W2B3 in Cmcm by r²SCAN -> volume of the unit cell 187.6 Å³, number of atoms in the cell 20
SrAlO3 in Pm-3m by MACE-MPA-0 (machine-learned potential) -> cell volume 57.53 Å³, number of formula units Z 1
Ti2ON2 in Cmc21 by r²SCAN+rVV10 -> unit cell volume (Z = 4) 324.2 Å³
Mn2Pd8Sb in C2/m by r²SCAN -> cell volume V (22 atoms) 338.4 Å³
Cd3Sc3P3SeS2 in Cm by PET-OMat-S (machine-learned potential) -> conventional cell volume (Z = 2) 639.3 Å³
Li2SrTa2O7 in I4/mmm by AM05 -> unit cell volume (24 atoms) 285.5 Å³
Pd2Au in I4/mmm by HSE12 -> volume of the conventional unit cell 94.83 Å³, number of atoms in the cell 6
Ge5C in P-3m1 by PET-OMAD-S (machine-learned potential) -> conventional cell volume (12 atoms) 227.2 Å³, volume per atom 18.93 Å³